Simulation summary

DFT-r2SCAN gives Bi12SiO20 (I23) a conventional cell volume (66 atoms) of 1045 Å³.

DFT-r2SCAN gives BeCdPb2As4 (I-42m) a conventional cell volume (Z = 2) of 423.5 Å³.

DFT-r2SCAN gives Mn3PtN (P-4m2) a conventional cell volume of 62.49 Å³ and a number of formula units Z of 1.

DFT-r2SCAN gives Ge4SSe3 (Pmmm) a conventional cell volume of 172.5 Å³ and a number of formula units Z of 1.

SevenNet-0 (machine-learned potential) predicts that Zr3Sn (Fm-3m) has a conventional cell volume of 358.6 Å³ and a number of formula units Z of 4.

DFT-r2SCAN gives Sc2RhPt (P4/mmm) a conventional cell volume (Z = 1) of 68.54 Å³ and a volume per atom of 17.14 Å³.

PBE+D3(BJ) gives AgAu (P4/mmm) a conventional cell volume of 33.96 Å³, a number of formula units Z of 1 and a volume per atom of 16.98 Å³.

DFT-HSE06 predicts that CaHfSb2 (R3m) has a conventional cell volume (hexagonal axes) of 340.7 Å³ and a number of atoms in the cell of 12.

DFT-r2SCAN gives TiPd2Zn (P4/mmm) a conventional cell volume of 59.43 Å³ and a number of atoms in the cell of 4.

HISS gives Ti4AuZnC2 (P-6m2) a conventional cell volume (Z = 1) of 108.4 Å³.

HISS predicts that Hg2SnSiAs4 (I-4) has a conventional cell volume (16 atoms) of 408.2 Å³.

DFT-HSE06 gives ThVO4 (I41/a) a conventional cell volume (24 atoms) of 309.4 Å³.

DFT-r2SCAN predicts that AlSiCN (R3m) has a conventional cell volume (hexagonal axes, 12 atoms) of 124.8 Å³.

DFT-r2SCAN gives ThCoB4 (I4/mmm) a conventional cell volume (24 atoms) of 259.2 Å³.

DFT-r2SCAN gives MgSiAsP (I212121) a conventional cell volume of 353.3 Å³, a number of atoms in the cell of 16 and a volume per atom of 22.08 Å³.

PET-OMat-S (machine-learned potential) predicts that IrNi2Cu2 (I4/mmm) has a conventional cell volume (10 atoms) of 120.8 Å³.